crystal & symmetry & theory & remark & result \\
\hline
PdCu4Ag & F-43m & MACE-MPA-0 (machine-learned potential) & - & volume of the conventional unit cell (24 atoms) 324.8 Å³ \\
rutile-type PdF2 & P42/mnm & PBE & - & unit-cell volume (6 atoms) 84.61 Å³ \\
Ca2LaC2 & R-3m, rhombohedral & r2SCAN+D3(BJ) & - & cell volume (hexagonal axes, 15 atoms) 359.8 Å³ \\
Be2PN3 & Cmc21, orthorhombic & PBEsol & - & cell volume (24 atoms) 189.2 Å³ \\
PtAu2 & P-3m1, trigonal & LDA & - & unit cell volume 48.28 Å³; number of formula units Z 1; volume per atom 16.09 Å³ \\
La6BiSe8 & Fm-3m, cubic & PET-OMat-S (machine-learned potential) & - & volume of the unit cell (Z = 4) 1802 Å³ \\
NaLaGe2O6 & Pmn21, orthorhombic & r2SCAN & - & volume of the unit cell 212.8 Å³; number of atoms in the cell 20 \\
Mg3FeO4 & Pm-3m, cubic & r2SCAN+U & - & volume of the conventional unit cell 76.56 Å³; number of formula units Z 1 \\
NaGdO2 & I41/amd, tetragonal & r2SCAN & - & volume of the unit cell 226.1 Å³; number of formula units Z 4 \\
Ta2NbSi6 & C222, orthorhombic & rSCAN & - & volume of the conventional unit cell 261.1 Å³; number of formula units Z 2 \\
HfNbZr4Ti2Si8 & Pm, monoclinic & PET-OMAD-S (machine-learned potential) & - & cell volume V 260.1 Å³; number of formula units Z 1 \\
ZnIn2SnO6 & R3 & r2SCAN & - & volume of the conventional unit cell (hexagonal axes) 361.6 Å³; number of atoms in the cell 30; volume per atom 12.05 Å³ \\
ZrSe & P4/nmm, tetragonal & SOGGA11 & doubtful: it relaxed to a cell whose proportions differ from the given one's by over 8% & conventional cell volume (Z = 2) 79.95 Å³ \\
Li3Cu13 & Im-3m, cubic & r2SCAN & - & unit cell volume 368.0 Å³; number of formula units Z 2 \\
elemental bismuth-I & - & PBE & - & unit cell volume (hexagonal axes, 6 atoms) 219.4 Å³ \\
rock salt vanadium monocarbide & Fm-3m, cubic & LDA & - & unit cell volume (8 atoms) 68.30 Å³ \\
MgSn5 & Cmmm, orthorhombic & AM05 & - & unit-cell volume 305.3 Å³; number of formula units Z 2 \\
B2NAs & P-4m2, tetragonal & r2SCAN & - & unit cell volume (Z = 1) 38.28 Å³; volume per atom 9.571 Å³ \\
TaNbC2 & P4/mmm, tetragonal & r2SCAN & - & conventional cell volume 44.70 Å³; number of formula units Z 1; volume per atom 11.18 Å³ \\
C13H28N2O13 & P1, triclinic & r2SCAN+rVV10 & - & unit-cell volume (Z = 1) 434.0 Å³ \\
Mg2Zn2STe3 & Pmm2 & r2SCAN+D4+SOC & - & volume of the unit cell 224.2 Å³; number of atoms in the cell 8; volume per atom 28.02 Å³ \\
HgPb3Se3Te & R3m, rhombohedral & B1WC & - & unit cell volume (hexagonal axes, Z = 3) 719.5 Å³ \\
Y2OS2 & Ibam, orthorhombic & SevenNet-0 (machine-learned potential) & - & unit cell volume 395.9 Å³; number of atoms in the cell 20 \\
SrAlGe & P-6m2, hexagonal & PBE & - & volume of the unit cell 77.27 Å³; number of formula units Z 1; volume per atom 25.76 Å³ \\
Rb2In2As2O & C2/m, monoclinic & PBEsol & - & volume of the unit cell 379.6 Å³; number of formula units Z 2; volume per atom 27.11 Å³ \\
Rb2SnPbAsBi & Cm, monoclinic & r2SCAN & - & unit cell volume (Z = 8) 1837 Å³ \\
CsLaS2 & P63/mmc, hexagonal & r2SCAN+rVV10 & - & unit cell volume 257.8 Å³; number of atoms in the cell 8 \\
Y4C2Se & R-3m, rhombohedral & vdW-DF3-opt2 & - & volume of the conventional unit cell (hexagonal axes) 447.5 Å³; number of atoms in the cell 21 \\
BaSrO2 & R-3m, rhombohedral & r2SCAN & - & volume of the unit cell (hexagonal axes) 229.8 Å³; number of formula units Z 3 \\
Na2LiBa3SbBi2 & Amm2, orthorhombic & HSE06 & - & unit cell volume 637.0 Å³; number of atoms in the cell 18 \\
Ta2W5 & R-3m, rhombohedral & r2SCAN & - & unit cell volume (hexagonal axes, Z = 3) 344.2 Å³; volume per atom 16.39 Å³ \\
Al7P5Sb2 & R3m & r2SCAN+D4 & - & cell volume V (hexagonal axes, 42 atoms) 951.0 Å³ \\